compound & space group & theory & Tc assuming an effective Coulomb repulsion μ* of 0.10 [K] & Tc assuming an effective Coulomb repulsion μ* of 0.16 [K] \\
\hline
Pt2Sn3 & P63/mmc & PBEsol + spin-orbit coupling & 0.36 & 0.00 \\
TlBi₂ & P6/mmm & PBEsol + spin-orbit coupling & 6.2 & 4.8 \\
CaPdCd & Pnma & r²SCAN & 0.00 & 0.00 \\
Heusler MgNi₂Sn & - & r²SCAN & 0.15 & 0.00 \\
V₇Ge & Pm3̄ & r²SCAN & 8.8 & 4.4 \\
ZrSn₂ & Fddd & PBEsol + spin-orbit coupling & 0.00 & 0.00 \\
tetragonal SnP & - & PBEsol + spin-orbit coupling & 0.34 & 0.00 \\
YTaB₄ & P6/mmm & PBEsol + spin-orbit coupling & 0.00 & 0.00 \\